According to r2SCAN, monoclinic NaPr2OsO6 (P21/c) has an electron band mass of 12.00 m_0.

According to r2SCAN + spin-orbit coupling, rhombohedral MgZrN2 (R-3m) has an intrinsic σ/τ at 900 K of 0.0025 ×10¹⁸ per Ω m s.